Crystal	Space group	System	Functional	Remark	Result
Hg2ZnTe3	Cc	Dy on Hg's site, site 4a at 0 0.08 0, in the growth that favours it most	r²SCAN+rVV10 with HSE06 band edges	-	defect formation energy at mid-gap 1.20 eV
Al3As2Sb	P1	neutral Al vacancy (site 3 of 6), 24-atom cell, from the pure elements	PET-OMAD-S+D3(BJ) (machine-learned potential)	-	ΔE_f 3.05 eV
SrN3Br	P21/m	on the lattice of SrN3Cl	r²SCAN+D3(BJ)	-	total (electronic + ionic) dielectric constant 7.2
Ba4Rh3NbO12	R-3m	-	r2SCAN	-	⟨ε_2^inter⟩ (800–2500 nm) 5.5
Ni4PdAl5	No. 123	-	r2SCAN	-	Fermi-level density of states 0.38 per eV per atom
SrAu2Si2	No. 139	-	r2SCAN	-	shear modulus 44.9 GPa; Young's modulus 116 GPa; lateral contraction ratio ν 0.30; density 9.00 g cm⁻³; modulus of hydrostatic compression 94.8 GPa; universal elastic anisotropy index 0.47
MnHf4(PO4)6	No. 148	-	r²SCAN+U	-	density of states effective mass for electrons 5.5 mₑ; CB effective density of states at 300 K 3.2e+20 cm^-3; CB1–CB2 separation within the CBM spin channel 0.50 eV; separation between E_c↑ and E_c↓ 0.66 eV; hole mass 4.4 mₑ; DOS effective mass m*_DOS (holes) 8.0 mₑ
TaNiSi	No. 12	-	PBEsol	without LO-TO splitting	highest-frequency Γ mode without LO–TO splitting 448 cm⁻¹
Mg2Zn3Ga	No. 8	-	r2SCAN	-	elastic stiffness constant C11 98.4 GPa; elastic stiffness constant C12 37.7 GPa; elastic stiffness constant C13 58.3 GPa; elastic stiffness constant C22 150 GPa; elastic stiffness constant C23 35.7 GPa; elastic stiffness constant C33 97.0 GPa
BSF	No. 156	-	DD-PBE0	-	calculated E_gap 5.67 eV
WCo2Rh	Cmcm	-	r2SCAN	metallic, and in good metals electrons carry most of the heat	Pugh's ratio B/G 2.04; longitudinal wave speed c_L 5.69 km s⁻¹; transverse sound velocity 3.10 km s⁻¹; average elastic wave velocity v_m 3.46 km s⁻¹; Debye temperature θ_D 443 K; minimum lattice thermal conductivity κ_min 1.2 W m-1 K-1
Hf2ON2	No. 1	vacancy on the O sublattice, position 1a, x/a = 0.52, y/b = 0.99, z/c = 0.7	r²SCAN with HSE06 band edges	further charges may be stable	emission linewidth at 300 K for hole capture by the +1 charge state 0.52 eV